Computed values

* normal spinel Mg2SnO4 in Fd-3m: rigid-ion Morse (force field) mean atomic volume 11.6 Å3/atom